{"formula": "Zn2MnV3O8", "sg": "C2/m", "xc": "r2SCAN+U", "magnetic moment at the Mn site [μ_B]": 3.44}
{"formula": "NiPd4Cu5", "sg": "P4/mmm", "xc": "r²SCAN", "formation energy per atom [eV atom⁻¹]": -0.1}
{"formula": "Al1 Cu16 Sc8 Te32 Y7", "sg": "C2/m, monoclinic", "xc": "HSEsol", "calculated bandgap [eV]": 0.4}
{"formula": "(10-1) C18H16CdN14O2 surface", "sg": "P-1, triclinic", "case": "terminated by 2 H, with C beneath", "xc": "r2SCAN+rVV10", "E_surf [J/m^2]": 0.2}
{"formula": "ordered Mg0.25Zn0.75Te", "sg": "I-42m, tetragonal", "xc": "phonons at Γ and the response to a field (r2SCAN+rVV10)", "ε_static as supplied to AMSET": 9.5, "effective energy of the polar optical phonons [meV]": 27}
{"formula": "Mo6 Nb1 W1", "sg": "P4/mmm, tetragonal", "xc": "r²SCAN", "single-crystal elastic constant C11 [GPa]": 423, "single-crystal elastic constant C12 [GPa]": 218, "single-crystal elastic constant C13 [GPa]": 157, "single-crystal elastic constant C33 [GPa]": 480, "single-crystal elastic constant C44 [GPa]": 102, "single-crystal elastic constant C66 [GPa]": 162}
{"formula": "ZnNiSnO4", "sg": "Imma", "xc": "r2SCAN+U", "specific heat at constant volume at 298 K [J/g·K]": 0.439}
{"formula": "As3 Sr4", "sg": "I-43d, cubic", "xc": "r2SCAN+rVV10", "C_abs/V of a small sphere in water (400–700 nm) [μm²/μm³]": 3.7, "C_abs/V of a small sphere in water (700–1350 nm) [μm²/μm³]": 13}
{"formula": "Cs3SrSn2Cl9", "sg": "P-3m1", "xc": "r2SCAN+rVV10", "average electron effective mass [m0]": 0.68}
{"formula": "Mg0.375Zn0.625SiN2", "sg": "Pna21", "case": "random alloy", "xc": "HSE", "calculated energy gap including spin-orbit interaction [eV]": 5.04, "calculated minimum vertical gap between the valence and conduction bands [eV]": 5.48, "calculated bandgap bowing coefficient b [eV]": 0.31}
{"formula": "Pd2PtZn3", "sg": "P4/mmm", "xc": "r²SCAN", "compression modulus [GPa]": 172}
{"formula": "ordered Ba0.5Ca0.5RhN", "sg": "P-4m2, tetragonal", "xc": "r²SCAN", "bare plasma frequency ωpl [eV]": 4.93, "RMS Fermi velocity [×10⁵ m/s]": 6.81, "product of resistivity and mean free path [×10⁻¹⁶ Ω m²]": 14.1, "minimum unscreened plasma frequency [eV]": 1.77, "largest principal plasma frequency [eV]": 5.90, "figure of merit ρλ along the optimal transport axis [×10⁻¹⁶ Ω m²]": 9.95}
{"formula": "Al3 Pd1 Ru2", "sg": "Cmmm, orthorhombic", "xc": "r²SCAN", "unscreened plasma energy of the conduction electrons [eV]": 4.95, "lowest principal unscreened plasma frequency [eV]": 4.13, "lowest plasmon excitation energy [eV]": 20.56, "αs (opaque sample) [%]": 47, "visible light transmittance of a 10 nm film [%]": 28, "width of the photon-energy range with hyperbolic dispersion [eV]": 0.00}
{"formula": "Au1 Ni1 Sc2", "sg": "P4/mmm, tetragonal", "xc": "r²SCAN", "average Sc Bader charge [e]": 1.56, "average Ni Bader charge [e]": -1.55, "average Au Bader charge [e]": -1.57}
{"formula": "rock salt SnTe", "sg": "Fm-3m, cubic", "case": "spin-unpolarized", "experimental value": "SnTe (cubic, Fm-3m): formation enthalpy -61.1 kJ/mol", "xc": "r2SCAN+rVV10", "formation energy per atom [eV atom⁻¹]": -0.3}
{"formula": "(010) Ag1 Cu1 S1 surface", "sg": "Pnma, orthorhombic", "case": "Ag1 Cu1 S1-terminated, with Ag1 Cu1 S1 beneath, from the bulk band edges", "xc": "HSE", "CBM depth below vacuum [eV]": 4.4}
{"formula": "film of platinum diselenide (0001) on holmium(0001)", "xc": "r2SCAN+rVV10", "work of separation W_sep [J/m^2]": 2.39, "shortest nearest-neighbor distance across the interface [Å]": 2.73, "contact potential difference Φ(PtSe2) − Φ(Ho) [eV]": 1.59}
{"formula": "Ba2 Ni1 O6 Se1", "sg": "Fm-3m, cubic", "xc": "PBEsol+SOC", "remark": "not the ground state", "net magnetic moment μ [μB/atom]": 0.2}
{"formula": "ordered Nb3Mo0.5W0.5", "sg": "Cmmm, orthorhombic", "xc": "GGA-PBEsol", "V/N [Å³ per atom]": 17}
{"formula": "C2 S1 Zr3", "sg": "P6_3/mmc, hexagonal", "xc": "r²SCAN", "shear modulus G [GPa]": 130, "Young modulus [GPa]": 318}
{"formula": "As2 Ba1 Co1 Ni1", "sg": "I-4m2, tetragonal", "xc": "r²SCAN", "single-crystal elastic constant C11 [GPa]": 143, "single-crystal elastic constant C12 [GPa]": 19.5, "single-crystal elastic constant C13 [GPa]": 59.6, "single-crystal elastic constant C33 [GPa]": 92.8, "single-crystal elastic constant C44 [GPa]": 45.2, "single-crystal elastic constant C66 [GPa]": 36.6}
{"formula": "Fe5 O16 P4", "sg": "P-1, triclinic", "xc": "r2SCAN+U", "electron effective mass me* at 16° from c [m0]": 47}
{"formula": "Fe1 Ir2 Ni1", "sg": "I-4m2, tetragonal", "xc": "r²SCAN", "V/N [Å³ per atom]": 13}
{"formula": "K1 Mo1 O8 P2", "sg": "P2_1/c, monoclinic", "xc": "r2SCAN+U", "highest spin moment in any atom-centred sphere [μ_B]": 0.43, "energy of the most stable non-altermagnetic spin configuration with respect to the most stable altermagnetic one [meV per magnetic atom]": -1.0}
{"formula": "Cr1 K2 S3", "sg": "C2/c, monoclinic", "xc": "r2SCAN+rVV10", "V/N [Å³ per atom]": 25}
{"formula": "Ag3 Ba1 Y2", "sg": "P4/mmm, tetragonal", "xc": "r²SCAN", "density of states at the Fermi energy [per eV per atom]": 0.72}
{"formula": "ordered CrSe1.5S0.5", "sg": "P3m1, trigonal", "xc": "r2SCAN+rVV10", "mean Cr on-site force constant [N/m]": 223, "mean Se on-site force constant [N/m]": 136, "mean S on-site force constant [N/m]": 147}
{"formula": "HfPd2Al", "sg": "P63/mmc", "xc": "r²SCAN", "resistivity ρ at 300 K [μΩ·cm]": 22}
{"formula": "Mo2 Pt1 Rh1", "sg": "P4/mmm, tetragonal", "xc": "GGA-PBEsol", "mean density of states in a window of roughly ±0.2 eV centred on EF [states/eV per atom]": 0.709, "Fermi velocity averaged over the Fermi surface [10⁵ m/s]": 4.686, "Voigt–Reuss–Hill shear modulus [GPa]": 168.2, "Young's modulus (Voigt–Reuss–Hill average) [GPa]": 425.6, "second-order elastic constant C11 [GPa]": 432.5, "second-order elastic constant C12 [GPa]": 272.2}
{"formula": "O4 Pm1 Rb2 Tb1", "sg": "P2/m, monoclinic", "xc": "r²SCAN", "average electron effective mass [m0]": 0.62}
{"formula": "Ba4 Nb3 O12 Zn1", "sg": "Im-3m, cubic", "xc": "r²SCAN", "Ba 5d PDOS at EF (states/eV/Ba atom)": 0.045, "Zn 3d PDOS at EF (states/eV/Zn atom)": 0.007, "Nb 4d PDOS at EF (states/eV/Nb atom)": 1.22, "O 2p PDOS at EF (states/eV/O atom)": 0.083}
{"formula": "K4 P2 Pd1 S8", "sg": "P-1, triclinic", "xc": "HSE", "calculated minimum vertical gap between the valence and conduction bands [eV]": 2.82, "calculated energy gap including spin-orbit interaction [eV]": 2.82}